DFT results

With r²SCAN, we obtain for hexagonal LaNiP (#194) a Fermi-level density of states of 0.39 per eV per atom.
With r²SCAN+U, we obtain for orthorhombic La$_3$Ni$_2$O$_7$ (#63) a Fermi-level density of states of 0.12 per eV per atom.
Calculations on tetragonal Au$_8$Pd$_4$Sr (#139) with r²SCAN yield a Fermi-level density of states of 0.34 per eV per atom.
Calculations on Sc5Mg2Pd2Pt (P4/mbm) with r²SCAN yield a Fermi-level density of states of 0.68 per eV per atom.
With r²SCAN, we obtain for La2Ni2In (P4/mbm) a Fermi-level density of states of 0.69 per eV per atom.
Calculations on orthorhombic Ag$_{14}$InSb (#38) with r²SCAN yield a Fermi-level density of states of 0.25 per eV per atom.
Calculations on monoclinic P$_4$Pd$_4$Ti$_2$Zr (#6) with r²SCAN yield a Fermi-level density of states of 0.16 per eV per atom.
With r²SCAN, we obtain for YSi (Cmcm) a Fermi-level density of states of 0.56 per eV per atom.
With r²SCAN+rVV10, we obtain for triclinic C$_{16}$H$_8$Br$_6$IS$_{12}$ (#2) a Fermi-level density of states of 0.11 per eV per atom.
Calculations on cubic In$_2$IrRh (#225) with r²SCAN yield a Fermi-level density of states of 0.57 per eV per atom.
Calculations on cubic HfMo$_4$Ti (#216) with r²SCAN yield a Fermi-level density of states of 0.50 per eV per atom.
Calculations on Zr6InSb2 (P-62m) with r²SCAN yield a Fermi-level density of states of 0.32 per eV per atom.
With r²SCAN, we obtain for hexagonal La$_3$PdPt$_2$Sn$_3$ (#189) a Fermi-level density of states of 0.34 per eV per atom.
Calculations on orthorhombic Ag$_{14}$CuGe (#38) with r²SCAN yield a Fermi-level density of states of 0.31 per eV per atom.
With r²SCAN, we obtain for Tm-124 (Ba$_2$Cu$_4$O$_8$Tm) a Fermi-level density of states of 0.15 per eV per atom.
Calculations on tetragonal Au$_3$In$_4$RhSr$_2$ (#115) with r²SCAN yield a Fermi-level density of states of 0.49 per eV per atom.
Calculations on SrPd2Sn (Pnma) with r²SCAN yield a Fermi-level density of states of 0.44 per eV per atom.
With r²SCAN, we obtain for tetragonal Ga$_2$Ir$_2$Na (#127) a Fermi-level density of states of 0.22 per eV per atom.
With r²SCAN, we obtain for Sc2Pd8Te (P4/mmm) a Fermi-level density of states of 0.27 per eV per atom.
Calculations on rhombohedral Sc$_3$Se$_2$ (#166) with r²SCAN yield a Fermi-level density of states of 0.50 per eV per atom.
Calculations on SrPtAl4 (Cmcm) with r²SCAN yield a Fermi-level density of states of 0.28 per eV per atom.
Calculations on monoclinic As$_4$Cu$_2$Sr$_3$ (#12) with r²SCAN yield a Fermi-level density of states of 0.038 per eV per atom.
Calculations on rhombohedral CoPdSn$_4$ (#166) with r²SCAN yield a Fermi-level density of states of 0.33 per eV per atom.
Calculations on orthorhombic RhTi$_6$Zn$_5$ (#71) with r²SCAN yield a Fermi-level density of states of 0.55 per eV per atom.
With r²SCAN, we obtain for cubic AlMn$_4$Zr (#216) a Fermi-level density of states of 0.71 per eV per atom.
Calculations on orthorhombic CaPd$_3$Sn (#63) with r²SCAN yield a Fermi-level density of states of 0.46 per eV per atom.
Calculations on YNi2P2 (P4/nmm) with r²SCAN yield a Fermi-level density of states of 0.30 per eV per atom.
Calculations on clathrate-II Ge$_{17}$Na$_2$Rb with r²SCAN yield a Fermi-level density of states of 0.33 per eV per atom.
Calculations on Ca2LaRh (Cmcm) with r²SCAN yield a Fermi-level density of states of 0.49 per eV per atom.
With r²SCAN, we obtain for cubic Er$_6$GeZn$_{23}$ (#225) a Fermi-level density of states of 0.35 per eV per atom.